First-principles data

Calculations on ScTbS₃ [No. 63] with DFT (r2SCAN) yield a conventional cell volume of 415.2 Å³ and a number of atoms in the cell of 20.
Calculations on MgBi2ZrO6 [R-3] with DFT (PBEsol) yield a conventional cell volume (hexagonal axes) of 406.6 Å³ and a number of atoms in the cell of 30.
Calculations on Ti₃Si [No. 223] with DFT (r2SCAN) yield a conventional cell volume of 123.9 Å³ and a number of formula units Z of 2.
Calculations on Sr4V2O4(Se2O5)(SeO3)4 [Fdd2] with r²SCAN+rVV10 yield a conventional cell volume of 3823 Å³, a number of atoms in the cell of 264 and a volume per atom of 14.48 Å³.
With rigid-ion Morse (force field), we obtain for ZrO₂ [No. 29] a conventional cell volume of 136.9 Å³, a number of formula units Z of 4 and a volume per atom of 11.41 Å³.
Calculations on PbSnGe₂ [No. 115] with vdW-DF-cx yield a conventional cell volume of 124.7 Å³ and a number of atoms in the cell of 4.
Calculations on MgLaZnIn [F-43m] with DFT (PBEsol) yield a conventional cell volume of 378.8 Å³ and a number of formula units Z of 4.
Calculations on In₃CoNi₂ [No. 65] with DFT (r2SCAN) yield a conventional cell volume (12 atoms) of 204.2 Å³ and a volume per atom of 17.02 Å³.
Calculations on RbYCu2Sb2 [P-3m1] with DFT (r2SCAN) yield a conventional cell volume (6 atoms) of 160.3 Å³.
Calculations on Ti₂ZrC₃ [No. 139] with PET-OMat-S (machine-learned potential) yield a conventional cell volume (12 atoms) of 135.2 Å³.
Calculations on PtMn₂Ti [No. 123] with DFT (r2SCAN) yield a conventional cell volume of 59.12 Å³ and a number of atoms in the cell of 4.
Calculations on MoSi3C4 [P3m1] with PET-MAD-S 1.6 (machine-learned potential) yield a conventional cell volume of 87.54 Å³ and a number of formula units Z of 1.